Q: What does r2SCAN+rVV10 give for C₁₄H₁₀BrMnN₂O₃S (space group P1̄, no. 2)?
A: The unit-cell volume is 732.2 Å³ and the number of formula units Z is 2.

Task: estimate the mBEEF result for TaNi₃ (space group Pm3̄m, no. 221).
Answer: unit-cell volume 47.61 Å³ and number of atoms in the cell 4

Q: What does vdW-DF2 give for Sr₃Cu₂O₅ (space group Immm, no. 71)?
A: The unit-cell volume (20 atoms) is 304.4 Å³.

Task: estimate the LDA result for Ge3S4Te2 (space group P3m1).
Answer: unit-cell volume (9 atoms) 188.1 Å³ and volume per atom 20.89 Å³